Simulation summary

Crystal, Space group, System, Functional, Remark, Result
"melt-quenched amorphous SnO₂-ZnO-Ga₂O₃ (43.3 mol% ZnO and 11.1 mol% Ga₂O₃, balance SnO₂)", -, -, r2SCAN+rVV10, a learned potential made the glass, phonon heat capacity Cv(500 K) in the harmonic approximation 0.501 J g⁻¹ K⁻¹; phonon heat capacity Cv(600 K) in the harmonic approximation 0.517 J g⁻¹ K⁻¹
chalcopyrite CuBSe₂, -, +3% uniaxial strain along [110], MS-PBEl, -, cell volume per atom 17 Å³ per atom
Au₃CuSr₄, "Pmm2, no. 25", -, r2SCAN, -, "lightness (L*) 76; CIELAB a* (+ red, − green) 2; yellowness (b*) 9; CIE 1976 a,b chroma 9"
BaEuHgTe3, Cmcm, 151Eu Mössbauer spectrum, r2SCAN+rVV10, -, "δIS (Eu, rel. to EuF₃) -11.9 mm/s; Mössbauer quadrupole coupling of europium -3.83 mm/s; electric field gradient (EFG) Vzz at europium nuclei -3.05 ×10²¹ V/m²; ηQ(Eu) 0.54"
Y2MgF8, C2/m, electrons, HSE06 + SOC, -, max. power factor/τ (T = 300 K) 3.9 ×10¹⁰ W/(m K² s); max. power factor/τ (T = 600 K) 8.7 ×10¹⁰ W/(m K² s); max. power factor/τ (T = 900 K) 14 ×10¹⁰ W/(m K² s)
SnLa₃Te₂, "Immm, no. 71", -, r2SCAN, -, total e–ph coupling constant 0.20; percentage of the electron-phonon coupling constant λ from the three lowest branches 13 %; Tc 0.00 K; Tc (anisotropic) 0.00 K; electronic specific heat coefficient γ including electron-phonon enhancement 6.4 mJ/(K² mol of formula units); electronic density of states N(EF) for both spin directions 0.37 per eV per atom
Pd₆Sr₃Sb₅, "Pmmn, no. 59", -, r2SCAN, -, Fermi-level DOS including spin-orbit effects 0.41 per eV per atom
NiIrTeO6, P-31c, -, r2SCAN+U, -, absolute local spin moment on Ni including SOC 1.73 μB